First-principles data

Crystal  Space group  Case  Functional  Remark  Surface formation energy [J/m^2]
hexagonal Ti₆CuTe₂  No. 189  (101̄0)-oriented surface, 6.1 Å thick layer  DFT-PBEsol  -  1.5
kotulskite (PdTe)  -  (202̄1)-oriented surface  DFT (r2SCAN)  -  0.5
hexagonal Dy₂PbN  No. 194  (101̄2)-oriented surface  DFT (r2SCAN)  -  1.2
monoclinic La₂AcWO₆Cl₃  No. 11  (201̄)-oriented surface  r2SCAN+rVV10  -  0.8
orthorhombic MnNiGe  -  (210)-oriented surface, top layer Ge, then Mn  DFT (r2SCAN)  -  1.3
tetragonal Ta₈Cr  No. 139  (110)-oriented surface, 20.6 Å thick layer  DFT-PBEsol  -  2.6
trigonal ZnAlSbTe  No. 156  (011̄8)-oriented surface  r2SCAN+rVV10  may be polar  0.6
MgBe2Se3  Cc  (33-1) surface  r2SCAN+rVV10  -  0.6
AgHg2GaSe4  I-42m  (001) surface, ending in half a plane of Hg over 2 Se  r2SCAN+rVV10  -  0.2
La5Al9  R-3m  (01-18) surface  DFT (r2SCAN)  -  1.1
orthorhombic SrLaAu₃  No. 63  (001)-oriented surface, 6.9 Å thick layer  hybrid DFT (HSE06)  doubtful: it includes the strain energy of another functional's geometry  0.8
monoclinic Nb₂CuSi₂  No. 12  (112)-oriented surface  r2SCAN+rVV10  -  2.1
orthorhombic Sc₂Fe₃Co  No. 63  (001)-oriented surface  DFT (r2SCAN)  -  2.2
tetragonal Pd₅ZnSe  No. 123  (100)-oriented surface, top layer a half-occupied layer of Pd₂Zn, then Pd₃Se  DFT (r2SCAN)  -  1.2
tetragonal Y₂O₂Se  No. 139  (001)-oriented surface  r2SCAN+rVV10  -  1.1
BaLaScRuSiO3  P4/nmm  (001) surface  DFT-PBEsol  -  0.6